Calculations on the (010) facet of Ca<sub>2</sub>MgSbBi in Cmc2<sub>1</sub> (8.7 Å film) with HSE06 yield a surface ionization energy of 3.49 eV.
With r2SCAN, we obtain for Al<sub>3</sub>IrBa in Imma an interband ε2 (3 eV) of 16 and an interband ε2 (5 eV) of 7.1.
Calculations on interstitial H in MgSO4 in Pnma with r²SCAN with HSE06 band edges yield a transition level above valence band (+1/-1) of 4.90 eV and a transition level below conduction band (+1/-1) of 2.94 eV.
With r2SCAN, we obtain for Cu<sub>2</sub>ZrHf<sub>3</sub> in P4mm a mean Bader basin volume (Hf) of 18.1 Å³, a mean Bader basin volume (Zr) of 17.7 Å³ and a mean Bader basin volume (Cu) of 19.0 Å³.
With r2SCAN, we obtain for AgAl3As2Te2 in P-4m2 a net moment of 0.00 μB/atom.
With r²SCAN+U, we obtain for TlCa<sub>5</sub>Co<sub>2</sub>Se<sub>8</sub>O<sub>24</sub> in C2 an energy of formation of -1.72 eV/atom.
Calculations on BeHgS<sub>2</sub> in Pmn2<sub>1</sub> with r2SCAN yield a hole mass (along a) of 0.37 m_e, a hole mass (along c) of 2.3 m_e and a hole mass (along b) of 5.9 m_e.
With r²SCAN+U, we obtain for PuRaO<sub>4</sub> in Pbcm an energy of formation of -2.94 eV/atom.
Calculations on YZnInTe3 in Pnma with r²SCAN+rVV10 yield a field gradient Vzz (Y) of 2.77 ×10²¹ V/m², a field gradient's asymmetry (Y) of 0.47, a field gradient Vzz (Zn) of -1.82 ×10²¹ V/m², a field gradient's asymmetry (Zn) of 0.72, a quadrupole coupling size (Zn) of 5.38 MHz and a highest NQR line (Zn) of 1.49 MHz.
With r²SCAN+rVV10 with HSE06 band edges, we obtain for a rhenium dopant on a molybdenum site (Re<sub>Mo</sub>) in MoTe<sub>2</sub> in P-6m2 (site 2h at 1/3 2/3 0.32) a zero phonon line (hole capture at charge 0) of 0.84 eV, a relaxation energy (hole capture at charge 0) of 0.25 eV, a mean phonon energy (hole capture at charge 0) of 14 meV, a lower bound on the Huang Rhys factor (hole capture at charge 0) of 17.4, a classical barrier to nonradiative capture (hole capture at charge 0) of 0.36 eV and an emission peak if radiative (hole capture at charge 0) of 0.59 eV.
Calculations on the (01-15) facet of Ca<sub>4</sub>GeSi in R-3m (outermost layer Ca, subsurface Si, from the bulk band edges) with r2SCAN yield a surface ionization energy of 3.52 eV.
Calculations on Zn<sub>5</sub>CdSSe<sub>5</sub> in Cm (+1.2% shear strain between [001] and [010]) with PBEsol yield a lowest optical phonon at the zone centre (negative if imaginary) of 38.01 cm⁻¹.